Formula, Space group, Method, Result
CePt2Zn3, P6/mmm, PBEsol, volume of the unit cell 102.7 Å³; number of formula units Z 1
Ti12RhGa3, P4/mmm, r²SCAN, volume of the unit cell (Z = 1) 257.6 Å³